Computed values

According to BEEF-vdW, SnAg2 in Cmcm, #63 has a unit cell volume (Z = 4) of 253.4 Å³.

At the DFT (r2SCAN) level, MnLa2BaS5 in I4/mcm, #140 shows a unit cell volume (Z = 4) of 889.6 Å³.

At the r2SCAN+rVV10 level, Rb3Au2Br in I4/mmm shows a unit cell volume of 481.8 Å³, a number of atoms in the cell of 12 and a volume per atom of 40.15 Å³.

According to r2SCAN+rVV10, YTmRb2S4 in P2/m, #10 has a unit cell volume (Z = 1) of 212.1 Å³.

At the PBE+D3(BJ) level, Bi2ScSbTe6 in R3m, #160 shows a unit cell volume (hexagonal axes) of 956.2 Å³, a number of atoms in the cell of 30 and a volume per atom of 31.87 Å³.

At the DFT (LDA) level, RbO2Cl in Cmcm shows a unit cell volume of 290.7 Å³ and a number of atoms in the cell of 16.

According to MACE-MPA-0 (machine-learned potential), RuZrSr2O6 in C2/m, #12 has a unit cell volume (20 atoms) of 269.6 Å³ and a volume per atom of 13.48 Å³.

At the DFT (r2SCAN) level, La4AsSe7 in P-4m2, #115 shows a unit cell volume (12 atoms) of 309.6 Å³ and a volume per atom of 25.80 Å³.

According to PET-OMat-S (machine-learned potential), Sc3Ni2Cd in P4/mmm has a unit cell volume (Z = 1) of 108.1 Å³.

At the hybrid DFT (HSE06) level, NiLa2P2 in I4/mmm, #139 shows a unit cell volume of 248.6 Å³, a number of formula units Z of 2 and a volume per atom of 24.86 Å³.

At the DFT (r2SCAN) level, RhLa2Si3 in P6/mmm, #191 shows a unit cell volume of 260.3 Å³ and a number of formula units Z of 2.

At the DFT-PBE level, LaAuSb2 in P4/nmm shows a unit cell volume of 212.7 Å³ and a number of atoms in the cell of 8.